DFT results

Mn₂NiAu intermetallic (P4/mmm) by rSCAN (remark: another spin order may be lower) → magnetic moment 9.03 μB/formula unit
lithium tin selenide (Li₂Sn₂Se₃) (C2/m) by r²SCAN → magnetic moment 0.00 μB/formula unit
YVSi₂S₂ (P4mm) by PBE → magnetic moment 0.33 μB/formula unit
K₃Ba₃SbP₂ (P6̄2m) by r2SCAN+rVV10 → magnetic moment 0.00 μB/formula unit
Pm₆O₈(O₂) (C2/m) by r²SCAN (remark: 4f moments left out) → magnetic moment 0.00 μB/formula unit
europium palladium silicide (EuPd₃Si₂) (P6/mmm) by PBE → magnetic moment 7.15 μB/formula unit
hafnium palladium hydride (Hf₃PdH₂) (Pmmm) by r²SCAN → magnetic moment 0.00 μB/formula unit
VHfS4 (P2/m) by HSEsol → magnetic moment 1.00 μB/formula unit
Ir₃Sn₇ intermetallic (Im3̄m) by r²SCAN → magnetic moment 0.00 μB/formula unit
potassium molybdenum chloride (KMoCl₆) (R3̄) by PBEsol (remark: another spin order may be lower) → magnetic moment 1.00 μB/formula unit
nickel arsenide (Ni₅As) (Cmmm) by WC → magnetic moment 0.00 μB/formula unit
beta-Fe₂Ge by r²SCAN (remark: another spin order may be lower) → magnetic moment 4.84 μB/formula unit
MnRh₂Al₃ intermetallic (P4/mmm) by revTPSS → magnetic moment 2.33 μB/formula unit
potassium manganese oxide (KMn₆O₁₂) (P1̄) by r2SCAN+U (remark: the magnetic order is undecided) → magnetic moment 13.00 μB/formula unit
uranium iron selenide (UFeSe₃) (Cmcm) by LDA (remark: other calculations of this phase find no net moment) → magnetic moment 2.00 μB/formula unit
HfTi2Ga4 (I4/mmm) by r²SCAN → magnetic moment 0.00 μB/formula unit